Simulation summary

## ZrTi2Ga in P2/m
r²SCAN results
quadrupole coupling size (Ga): 25.2 MHz
highest NQR line (Ga): 12.8 MHz

## AlLa2Te in Cmcm
r²SCAN results
volume: 32.5 Å³ per atom